Q: What does r2SCAN+U give for monoclinic SFRO in C2/m?
A: The bulk modulus B is 143 GPa.